Calculated properties

tetragonal GeSnSTe (space group P4/mmm)
functional: PET-OMat-S (machine-learned potential)
unit cell volume: 107.7 Å³
number of formula units Z: 1
volume per atom: 26.92 Å³

monoclinic BaCl2·2H2O (space group P2_1/c)
functional: DFT (r2SCAN)
unit cell volume: 521.3 Å³
number of formula units Z: 4